NbGa3 (I4/mmm) by HSE06 => cell volume V 125.6 Å³, number of formula units Z 2
NbMoPt4 (Pmmm) by r2SCAN => cell volume V (Z = 1) 92.75 Å³
SbAsTe2Se (R3m, rhombohedral) by r²SCAN+D4 => cell volume V (hexagonal axes) 431.2 Å³, number of formula units Z 3
BiAsS3 (Pnma, orthorhombic) by r²SCAN+rVV10 => cell volume V 495.6 Å³, number of atoms in the cell 20, volume per atom 24.78 Å³